First-principles data

Formula; Method; Cell volume V [Å³]; Number of atoms in the cell
B2 CuPd; LDA; 25.16; 2